ordered Mg0.125Cd0.875S0.125Se0.875 [P3m1]
functional: PET-MAD-S 1.6 (machine-learned potential)
unit cell volume: 448.8 Å³
number of atoms in the cell: 16
volume per atom: 28.05 Å³